Cs₂CeF₆ (space group P3̄m1)
functional: r2SCAN meta-GGA
crystallographic density Dx: 4.62 g/cc
ΔE vs. competing phases: -2 meV/atom
cohesive energy per atom: 4.79 eV per atom